Computed values

Zn2Fe3CrO8 (R-3m) (at 300 K) was studied in r2SCAN+U, where its frequency below which heat is carried in 100 nm grains (50%) equals 97 cm-1 and its frequency below which heat is carried in 100 nm grains (90%) equals 237 cm-1. K$_2$TlUCl$_8$ (P2/m, No. 10) was studied in r2SCAN+U, where its energy above hull equals 91 meV/atom and its density equals 3.09 g/cm³. Na$_2$LiAuSe$_2$ (Ibam, No. 72) was studied in r²SCAN, where its mean electron effective mass equals 0.58 electron masses. Within r2SCAN+rVV10, HfZrS$_6$ (Pm, No. 6) (remark: without LO-TO splitting) is found to have a highest zone-center phonon frequency of 536 cm⁻¹. Within r2SCAN+rVV10, Fr$_2$CuAsBr$_6$ (Fm-3m, No. 225) is found to have a mean Bader charge (Fr) of 0.85 e, a mean Bader charge (Cu) of 0.67 e, a mean Bader charge (As) of 0.95 e and a mean Bader charge (Br) of -0.55 e. Within r2SCAN+U+rVV10, TlCr2Br6 (P-31m) is found to have a calculated whole band gap of the insulating spin of 3.65 eV. Tb$_3$Cu$_3$Sb$_4$ (I-43d, No. 220) was studied in r²SCAN, where its static dielectric constant equals 30. Mg$_6$RhZn (I4/mmm, No. 139) was studied in r²SCAN, where its width of hyperbolic range equals 0.00 eV and its mean interband ε2 from 800 to 2500 nm equals 42.